Calculated properties

With r2SCAN meta-GGA, we obtain for CoPt2O6 (P-31m) a net moment of 0.00 μB per formula unit.
Calculations on Ti2CuAl3 (P63/mmc) with r2SCAN meta-GGA yield a net magnetic moment of 1.72 μB per formula unit.
With HSE06+D3, we obtain for RbNdTe4 (P4/nbm) (remark: 4f moments left out) a net moment of 0.00 μB per formula unit.
With r2SCAN meta-GGA, we obtain for Ba3Re2O9 (R-3m) (remark: the magnetic order is undecided) a total spin moment of 1.96 μB per formula unit.
With r2SCAN meta-GGA, we obtain for NbFe2Pt (P4/mmm) a magnetic moment of 2.90 μB per formula unit.
Calculations on TiW2O7 (C2/c) with HSE06+D3 yield a magnetic moment of 2.0 μB/formula unit.
Calculations on GeTe2 (Pna21) with HSEsol yield a magnetic moment of 0.00 μB per formula unit.
With r2SCAN+U, we obtain for Ti2O3 (Cc) a total spin moment of 0.00 μB/formula unit.
Calculations on BaHgIn (Pnma) with r2SCAN meta-GGA yield a total magnetic moment per formula unit of 0.00 μB.
With DFT (PBEsol), we obtain for CoNiSn (P3m1) (remark: another spin order may be lower) a total spin moment per formula unit of 0.55 μB.
Calculations on TlNbS3 (P21/c) with r2SCAN+rVV10 yield a net magnetic moment per formula unit of 0.00 μB.
With rev-vdW-DF2, we obtain for Zr2AsTe2 (R-3m) a magnetic moment per formula unit of 0.00 μB.